Simulation summary

Fe1 Nb1 S5 (#11)
functional: r²SCAN+rVV10
mean phonon frequency (Fe): 164 cm-1
mean phonon frequency (Nb): 212 cm-1
mean phonon frequency (S): 258 cm-1

C14 Laves phase LuRe2
functional: r2SCAN
mean phonon frequency (Lu): 120 cm-1
mean phonon frequency (Re): 135 cm-1

B1 F7 Sn2 (#62)
functional: r²SCAN+rVV10
mean phonon frequency (Sn): 123 cm-1
mean phonon frequency (B): 894 cm-1
mean phonon frequency (F): 297 cm-1

CdO (P63/mmc)
functional: r2SCAN
mean phonon frequency: 244 cm-1
Debye temperature of the mean phonon frequency: 469 K
widest phonon gap: 32 cm-1
zero point energy: 45.4 meV/atom
isochoric specific heat at 298 K: 0.337 J/(g K)
measured: CdO (NaCl structure, Fm-3m): Debye temperature = 255 K (diffraction, divalent-ion scattering factors, X-ray Debye-Waller factors)

Li(O2)4 (R-3m)
functional: r2SCAN
mean phonon frequency: 358 cm-1
Debye temperature of the mean phonon frequency: 687 K
widest phonon gap: 905 cm-1
zero point energy: 66.6 meV/atom
isochoric specific heat at 298 K: 1.33 J/(g K)

Ca6Te5 (C2/m)
functional: r²SCAN+rVV10
mean phonon frequency (Ca): 152 cm-1
mean phonon frequency (Te): 93 cm-1

Ag1 Au1 In2 O4 (#187)
functional: r2SCAN
mean phonon frequency: 288 cm-1
Debye temperature of the mean phonon frequency: 552 K
widest phonon gap: 52 cm-1
zero point energy: 53.5 meV/atom
isochoric specific heat at 298 K: 0.274 J/(g K)

Ag2 Sn3 Te4 (#12)
functional: r²SCAN+rVV10
mean phonon frequency: 80 cm-1
Debye temperature of the mean phonon frequency: 154 K
widest phonon gap: 0 cm-1
zero point energy: 14.9 meV/atom
isochoric specific heat at 298 K: 0.204 J/(g K)

Ag1 S4 Sc1 Ti1 (#74)
functional: r2SCAN
mean phonon frequency (Ag): 89 cm-1
mean phonon frequency (Sc): 198 cm-1
mean phonon frequency (Ti): 176 cm-1
mean phonon frequency (S): 246 cm-1

Cs5Au3H (I4/mcm)
functional: r2SCAN
mean phonon frequency (Cs): 44 cm-1
mean phonon frequency (Au): 39 cm-1
mean phonon frequency (H): 553 cm-1

rock-salt silver monobromide
functional: r2SCAN
mean phonon frequency (Ag): 63 cm-1
mean phonon frequency (Br): 87 cm-1

Ba5 Bi3 O1 (#140)
functional: r²SCAN+rVV10
mean phonon frequency (Ba): 78 cm-1
mean phonon frequency (Bi): 60 cm-1
mean phonon frequency (O): 288 cm-1

FeGeO3 clinopyroxene (C2/c)
functional: r²SCAN+U
mean phonon frequency (Fe): 201 cm-1
mean phonon frequency (Ge): 295 cm-1
mean phonon frequency (O): 467 cm-1

Ge1 Hg2 P4 Si1 (#82)
functional: r2SCAN
mean phonon frequency (Hg): 63 cm-1
mean phonon frequency (Ge): 190 cm-1
mean phonon frequency (Si): 343 cm-1
mean phonon frequency (P): 299 cm-1

Ho3 O6 Sc1 (#148)
functional: r2SCAN
mean phonon frequency (Ho): 149 cm-1
mean phonon frequency (Sc): 295 cm-1
mean phonon frequency (O): 420 cm-1

F11 Pr1 Zr2 (#72)
functional: r2SCAN
mean phonon frequency (Pr): 154 cm-1
mean phonon frequency (Zr): 261 cm-1
mean phonon frequency (F): 284 cm-1

Mg1 Nd2 O6 Sn1 (#14)
functional: r2SCAN
mean phonon frequency (Nd): 138 cm-1
mean phonon frequency (Mg): 333 cm-1
mean phonon frequency (Sn): 224 cm-1
mean phonon frequency (O): 413 cm-1

Li2WO4 (dilithium tungstate) (#148)
functional: r2SCAN
mean phonon frequency (Li): 404 cm-1
mean phonon frequency (W): 190 cm-1
mean phonon frequency (O): 462 cm-1

C1 F1 O3 Rb3 (#167)
functional: r2SCAN
mean phonon frequency (Rb): 84 cm-1
mean phonon frequency (C): 968 cm-1
mean phonon frequency (O): 437 cm-1
mean phonon frequency (F): 211 cm-1

L12 Pd3Sn
functional: r2SCAN
mean phonon frequency (Pd): 128 cm-1
mean phonon frequency (Sn): 118 cm-1

palmierite (lead potassium sulfate)
functional: r2SCAN
mean phonon frequency (K): 135 cm-1
mean phonon frequency (Pb): 57 cm-1
mean phonon frequency (S): 668 cm-1
mean phonon frequency (O): 483 cm-1

La2AgP2O (C2/m)
functional: r2SCAN
mean phonon frequency (La): 119 cm-1
mean phonon frequency (Ag): 105 cm-1
mean phonon frequency (P): 241 cm-1
mean phonon frequency (O): 327 cm-1

SrTb2O4 (Pnma)
functional: r2SCAN
mean phonon frequency (Sr): 138 cm-1
mean phonon frequency (Tb): 144 cm-1
mean phonon frequency (O): 372 cm-1

β-Y2NCl3
functional: r2SCAN
mean phonon frequency (Y): 171 cm-1
mean phonon frequency (N): 475 cm-1
mean phonon frequency (Cl): 180 cm-1